Simulation summary

[r2SCAN and r2SCAN+rVV10] AgNbRb₂S₄ (#70): optical dielectric constant = 4.03, phonon contribution to the static permittivity = 2.63, refractive index (RI) = 2.01, birefringence δ = 0.301, sub-bandgap reflectance = 0.112, α_el = 27.7 Å³ per formula unit
[DFT-r2SCAN] Na2DyBiS4 (P2/m) (remark: 4f levels left out): energy above the convex hull = 1 meV atom⁻¹, crystallographic density D_x = 4.87 g/cm^3, ΔH_f (incl. SOC) = -1.472 eV/atom
[DFT-HSE06] HfTa2VO8 (C222): largest single-site spin moment (m_max) = 2.572 Bohr magnetons
[rVV10] C₃₄H₂₀F₄O₂ (#2), at 6 GPa (remark: doubtful: the cell isn't fully relaxed; without LO-TO splitting): highest-frequency Γ mode without LO–TO splitting = 3201 cm⁻¹
[DFT-r2SCAN] Li2ScNpF8 (C2): saturation magnetization = 0.33 T
[DFT-HSE06] CdMg₂O₃ (#164): computed energy gap = 3.47 eV
[DFT-r2SCAN] LaRu₂Si₂ (#139): crystallographic density D_x = 7.38 g/cm^3, decomposition energy (negative if stable) = -106 meV atom⁻¹, E_coh = 6.12 eV/atom, density of states at the Fermi level = 0.37 per eV per atom
[DFT-r2SCAN] HoNiSb (F-43m): root-mean-square displacement of Ho along one axis at 0 K = 0.031 Å, root-mean-square displacement of Ni along one axis at 0 K = 0.044 Å, root-mean-square displacement of Sb along one axis at 0 K = 0.033 Å